[r2SCAN meta-GGA] (112̄0)-oriented Ba₂H₃Br surface (P3̄m1): surface formation energy = 0.45 J m-2
[HSE06 hybrid DFT] NaAlSiS₄ (I4̄): ρ = 2.066 g/cm³, mean NN distance = 2.234 Å, a = 6.140 Å, c-axis lattice parameter = 8.798 Å, Na-site bond length averaged over the 4 nearest neighbours = 2.742 Å
[HSE06+D3] zirconium(IV) sulfide (P6₃mc), uniaxial strain ε = +3% along [112̄0]: lowest ω_opt(Γ) (< 0 if imaginary) = 15.62 cm⁻¹
[r2SCAN+rVV10] TlRuH₂Cl₈ (P1̄): shortest H–Cl distance = 1.40 Å, shortest Ru–Cl distance = 2.34 Å, shortest Tl–Cl distance = 2.59 Å
[r2SCAN meta-GGA] Ca₂PtB₁₀ (calcium platinum boride) (Pbam): mean Bader basin volume V_Bader of Ca = 12.4 Å³, mean Bader basin volume V_Bader of Pt = 19.6 Å³, mean Bader basin volume V_Bader of B = 9.3 Å³
[r2SCAN meta-GGA] (101)-oriented Sr₃BCNCl₂ surface (Pnma), terminated by a half-occupied layer of Sr over C, a half-occupied layer of Sr and Cl: depth of empty surface states below the conduction band minimum = 0.52 eV, direction-averaged surface stress (tensile positive) = 0.8 N/m
[r2SCAN meta-GGA] Zr₀.₅Ti₀.₅B₂ (P6/mmm), disordered solid solution: average nearest-neighbor distance d(Ti–B) = 2.45 Å, average nearest-neighbor distance d(Zr–B) = 2.49 Å
[r2SCAN meta-GGA] Cr-Co-Ga compound CrCo₄Ga₃ (P4/mmm): formation energy from the elements = -0.10 eV atom⁻¹
[r2SCAN meta-GGA] Sc3Ni4Al2 (C2/m): D(EF) = 0.61 per eV per atom
[HSE06 hybrid DFT] In₃AlAs₄ (indium aluminum arsenide) (R3̄m), Pb dopant on an In site (PbIn) (site 2 of 2), 1 in every 12 substituted: mean density of states in a window of roughly ±0.4 eV centred on EF = 0.402 states/eV per atom
[OFR2] Y₂BiO₂ (yttrium bismuth oxide) (I4/mmm), uniaxial strain ε = +1.2% along [100]: mean density of states in a window of roughly ±0.2 eV centred on EF = 0.128 states/eV per atom
[r2SCAN+rVV10] Fm-3m LaMg3(111) on Fm-3m Au(111): minimum interfacial distance = 2.59 Å
[r2SCAN meta-GGA] niobium(II) sulfide (P6̄m2): shear modulus = 106 GPa, E-modulus = 269 GPa
[DFT-LDA] La-Sc-In compound LaSc₂In₃ (P4/mmm), same cell size and shape as LaY₂In₃: mean density of states in a window of roughly ±0.2 eV centred on EF = 0.745 states/eV per atom
[DFT (PBEsol)] Zr3Pt3ZnAl2, (010) film, about 12 Å thick ({10-10} on the underlying hexagonal axes), with Cu for the outermost Pt: theoretical band gap Eg = 0.00 eV
[DFT (PBEsol)] CdZn₃TeSSe₂ (Amm2): V/N = 24.3 Å3/atom
[DFT (PBEsol)] ScMnSi (scandium manganese silicide) (Pnma): formation energy from the elements = -0.65 eV atom⁻¹
[r2SCAN+rVV10] TiW(110) [Fd3̄m] [bcc (110)] on BaSrTi₂O₆(100) [I4mm] [perovskite (110)]: minimum interfacial distance = 2.05 Å, interface dipole (ID) = 0.808 eV
[r2SCAN meta-GGA] (110)-oriented Ca₈Mg₈GeO₄(AsO₄)₇F₈ surface (C2) (remark: may be polar): surface formation energy = 1.03 J m-2
[HSE06 hybrid DFT] dicopper oxide (Pn3̄m), Mn dopant on a Cu site (MnCu) (remark: further charges may be stable): ZPL for capture of a valence-band hole (initial charge state 0) = 1.37 eV, lattice relaxation energy for hole capture by the 0 charge state = 0.11 eV, mean phonon energy Eph for capture of a hole by the 0 charge state = 40 meV, classical barrier ΔEb for non-radiative hole capture in the 0 charge state = 3.62 eV, PL peak position for radiative hole capture by the 0 charge state = 1.26 eV, photoluminescence linewidth at room temperature for recombination of a valence-band hole with the defect in charge state 0 = 0.19 eV
[r2SCAN+rVV10] Ge₂Te₃ (P3̄1m): shear modulus = 13.2 GPa, E-modulus = 34.8 GPa, transverse contraction ratio = 0.32, ρ = 5.95 g/cm³, bulk modulus = 29.2 GPa, elastic anisotropy (universal index) = 2.8
[r2SCAN meta-GGA] (010)-oriented LaBiO₂Se surface (Cmcm): surface formation energy = 0.77 J m-2
[r2SCAN meta-GGA] K4CdP2 (R-3m): magnetic moment = 0.00 μB/atom
[DFT-LDA] BaPt3Si (P4/nmm): mean density of states in a window of roughly ±0.2 eV centred on EF = 0.246 states/eV per atom